Calculated properties

When BaMn$_2$S$_5$Y (space group P4/mmm) is calculated with DFT (r2SCAN), the energy above hull is 69 meV/atom, the cohesive energy is 4.73 eV/atom, the states at Fermi level is 0.09 per eV per atom, the unenhanced Sommerfeld coefficient is 1.98 mJ/(mol K²) and the density is 4.13 g/cm³.
When BaSr2Zn4 (space group Immm) is calculated with DFT (r2SCAN), the energy above hull is 24 meV/atom, the cohesive energy is 1.84 eV/atom, the states at Fermi level is 0.83 per eV per atom, the unenhanced Sommerfeld coefficient is 13.65 mJ/(mol K²) and the density is 4.52 g/cm³.
When Bi$_2$Ca$_4$N (space group I4/mmm) is calculated with r²SCAN+rVV10, the energy above hull is 56 meV/atom, the cohesive energy is 3.79 eV/atom, the states at Fermi level is 0.41 per eV per atom, the unenhanced Sommerfeld coefficient is 6.72 mJ/(mol K²), the density is 5.27 g/cm³ and the formation energy with spin-orbit coupling is -1.121 eV/atom.
We ran DFT (r2SCAN) on V (vanadium) (space group Fd-3m) and found that its energy above hull is 107 meV/atom, its cohesive energy is 4.56 eV/atom, its states at Fermi level is 1.53 per eV per atom, its unenhanced Sommerfeld coefficient is 3.62 mJ/(mol K²) and its density is 6.15 g/cm³. Experimentally, V (Im-3m) has a cohesive energy of 5.31 eV per atom and a Sommerfeld coefficient of 9.26 mJ/(mol K²) (low-temperature calorimetry). Experimentally, V (bcc, Im-3m) has a density of 6110 kg/m³ (292 K).
When GaRu$_2$Zr (space group Fm-3m) is calculated with DFT (r2SCAN), the energy above hull is 5 meV/atom, the cohesive energy is 5.88 eV/atom, the states at Fermi level is 0.89 per eV per atom, the unenhanced Sommerfeld coefficient is 8.44 mJ/(mol K²) and the density is 9.83 g/cm³.
When Ge$_5$Rh$_3$Tm$_2$ (space group C2/c) is calculated with DFT (r2SCAN), the energy above hull is 21 meV/atom, the states at Fermi level is 0.41 per eV per atom, the unenhanced Sommerfeld coefficient is 9.6 mJ/(mol K²) and the density is 9.63 g/cm³.
We ran DFT (r2SCAN) on AgCaO$_2$ (space group Pmma) and found that its energy above hull is 7 meV/atom, its cohesive energy is 4.39 eV/atom, its states at Fermi level is 0.22 per eV per atom, its unenhanced Sommerfeld coefficient is 2.08 mJ/(mol K²) and its density is 5.62 g/cm³.
We ran DFT (r2SCAN) on CoHf$_6$Ir$_5$ (space group P2/m) and found that its energy above hull is 62 meV/atom, its cohesive energy is 7.43 eV/atom, its states at Fermi level is 0.53 per eV per atom, its unenhanced Sommerfeld coefficient is 15.0 mJ/(mol K²), its density is 16.81 g/cm³ and its formation energy with spin-orbit coupling is -0.894 eV/atom.
We ran DFT (r2SCAN) on Ga$_6$Ru$_5$ (space group Immm) and found that its energy above hull is 56 meV/atom, its cohesive energy is 4.71 eV/atom, its states at Fermi level is 0.64 per eV per atom, its unenhanced Sommerfeld coefficient is 16.5 mJ/(mol K²) and its density is 9.70 g/cm³.
We ran DFT (r2SCAN) on PaSc2Co2 (space group Immm) and found that its energy above hull is 0.0 meV/atom, its cohesive energy is 5.05 eV/atom, its states at Fermi level is 0.89 per eV per atom, its unenhanced Sommerfeld coefficient is 10.55 mJ/(mol K²), its density is 8.03 g/cm³ and its formation energy with spin-orbit coupling is -0.270 eV/atom.
We ran DFT (r2SCAN) on NbSnTi$_6$ (space group Amm2) and found that its energy above hull is 49 meV/atom, its cohesive energy is 4.86 eV/atom, its states at Fermi level is 0.81 per eV per atom, its unenhanced Sommerfeld coefficient is 15.20 mJ/(mol K²), its density is 5.81 g/cm³ and its formation energy with spin-orbit coupling is -0.130 eV/atom.
We ran DFT (r2SCAN) on Sc4CoCu2 (space group Cmmm) and found that its energy above hull is 91 meV/atom, its cohesive energy is 4.25 eV/atom, its states at Fermi level is 0.49 per eV per atom, its unenhanced Sommerfeld coefficient is 7.98 mJ/(mol K²) and its density is 4.72 g/cm³.
When Au$_2$In$_2$Sr (space group P4/nmm) is calculated with DFT (r2SCAN), the energy above hull is 25 meV/atom, the cohesive energy is 3.30 eV/atom, the states at Fermi level is 0.43 per eV per atom, the unenhanced Sommerfeld coefficient is 5.05 mJ/(mol K²), the density is 9.44 g/cm³ and the formation energy with spin-orbit coupling is -0.628 eV/atom.
When MgPd$_2$Si$_2$ (space group Fmmm) is calculated with DFT (r2SCAN), the energy above hull is 67 meV/atom, the cohesive energy is 4.34 eV/atom, the states at Fermi level is 0.34 per eV per atom, the unenhanced Sommerfeld coefficient is 4.05 mJ/(mol K²) and the density is 5.96 g/cm³.
We ran r²SCAN+rVV10 on MoTa$_2$Te$_6$ (space group C2/m) and found that its energy above hull is 21 meV/atom, its cohesive energy is 4.56 eV/atom, its states at Fermi level is 0.27 per eV per atom, its unenhanced Sommerfeld coefficient is 5.76 mJ/(mol K²), its density is 8.36 g/cm³ and its formation energy with spin-orbit coupling is -0.365 eV/atom.
When HfSc$_3$ (space group Pmm2) is calculated with DFT (r2SCAN), the energy above hull is 44 meV/atom, the cohesive energy is 4.57 eV/atom, the states at Fermi level is 1.18 per eV per atom, the unenhanced Sommerfeld coefficient is 11.12 mJ/(mol K²), the density is 5.44 g/cm³ and the formation energy with spin-orbit coupling is 0.039 eV/atom.